PbPd3O6 (Cmmm)
functional: PBEsol+DMFT at 600 K
relative DMFT spectral weight of the magnetic ions at the poorer gap edge (taken as 0 for no gap or a gap set by a wide band): 0.0 %
electronic heat capacity coefficient by DMFT: 20 mJ/(mol K²)

La1 O7 Sr2 Ti2 (I4mm, no. 107)
functional: PBEsol+DMFT at 600 K
relative DMFT spectral weight of the magnetic ions at the poorer gap edge (taken as 0 for no gap or a gap set by a wide band): 0.0 %
electronic heat capacity coefficient by DMFT: 20 mJ/(mol K²)

Mo1 O3 Tl1 (Fd-3m, no. 227), double counting: following, kelvin: 600
functional: PBEsol+DMFT at 600 K
relative DMFT spectral weight of the magnetic ions at the poorer gap edge (taken as 0 for no gap or a gap set by a wide band): 0.0 %
electronic heat capacity coefficient by DMFT: 33.5 mJ/(mol K²)

Co1 I1 Se1 (Pmmn, no. 59)
functional: PBEsol+DMFT at 600 K
relative DMFT spectral weight of the magnetic ions at the poorer gap edge (taken as 0 for no gap or a gap set by a wide band): 0.0 %
electronic heat capacity coefficient by DMFT: 3.6 mJ/(mol K²)